DFT results

r2SCAN gives Hf2CoCu (Fm-3m) an E_hull of 56 meV atom⁻¹, an atomization energy per atom of 5.58 eV/atom, a N(EF) of 0.54 per eV per atom, an unrenormalized Sommerfeld coefficient γ0 of 5.12 mJ/(mol K²), a mass density of 12.18 g/cm³ and a formation energy per atom including spin-orbit coupling of -0.245 eV/atom.
r2SCAN gives HfTaMnFe (F-43m) an E_hull of 95 meV atom⁻¹, an atomization energy per atom of 5.63 eV/atom, a N(EF) of 0.21 per eV per atom, an unrenormalized Sommerfeld coefficient γ0 of 1.92 mJ/(mol K²), a mass density of 13.35 g/cm³ and a formation energy per atom including spin-orbit coupling of -0.089 eV/atom.
PBEsol+DMFT gives TiAl (P6_3/mmc) a γ of 6.470 mJ/(mol K²).
r2SCAN+rVV10 gives ScSiTe3 (P-31m) a S_vib at 50 K of 30.0 J/(mol K), a S_vib at 100 K of 76.0 J/(mol K), a S_vib at 200 K of 143.0 J/(mol K), a S_vib at 298 K of 187.5 J/(mol K), a S_vib at 600 K of 271.5 J/(mol K) and a S_vib at 1000 K of 334.5 J/(mol K).
r2SCAN predicts that Cr23C6-type Fe23B6 has an E_hull of 33 meV atom⁻¹, an atomization energy per atom of 5.10 eV/atom, a N(EF) of 0.51 per eV per atom, an unrenormalized Sommerfeld coefficient γ0 of 34.8 mJ/(mol K²) and a mass density of 7.39 g/cm³. In experiments on it, the density is 7.38 g/cm³ (cubic).
r2SCAN gives ErCo(CN)6 (P6_3/mmc) a Cv (T = 50 K) of 52 J/(mol K), a Cv (T = 100 K) of 112 J/(mol K), a Cv (T = 200 K) of 195 J/(mol K), a Cv (T = 298 K) of 238 J/(mol K), a Cv (T = 600 K) of 288 J/(mol K) and a Cv (T = 1000 K) of 315 J/(mol K).
r2SCAN+U gives Ca2TaMoO6 (P21/c) a Cv (T = 50 K) of 25 J/(mol K), a Cv (T = 100 K) of 81 J/(mol K), a Cv (T = 200 K) of 158 J/(mol K), a Cv (T = 298 K) of 196 J/(mol K), a Cv (T = 600 K) of 233 J/(mol K) and a Cv (T = 1000 K) of 243 J/(mol K).
PBEsol+DMFT predicts that BaNi2Al2 (C2/m) has a γ of 8.195 mJ/(mol K²).
r2SCAN+rVV10 predicts that BaIn2Te2Se2 (Cccm) has a Cv (T = 50 K) of 89.6 J/(mol K), a Cv (T = 100 K) of 138.6 J/(mol K), a Cv (T = 200 K) of 163.8 J/(mol K), a Cv (T = 298 K) of 169.4 J/(mol K), a Cv (T = 600 K) of 173.6 J/(mol K) and a Cv (T = 1000 K) of 174.3 J/(mol K).
r2SCAN predicts that VAs (Cmcm) has a Cv (T = 50 K) of 8.0 J/(mol K), a Cv (T = 100 K) of 25.8 J/(mol K), a Cv (T = 200 K) of 41.2 J/(mol K), a Cv (T = 298 K) of 45.6 J/(mol K), a Cv (T = 600 K) of 48.8 J/(mol K) and a Cv (T = 1000 K) of 49.4 J/(mol K).
PBEsol+DMFT gives Fe3CoSi4 (R3) a γ of 36.512 mJ/(mol K²).
PBEsol+DMFT predicts that NaMoCl6 (R-3) has a γ of 52.504 mJ/(mol K²).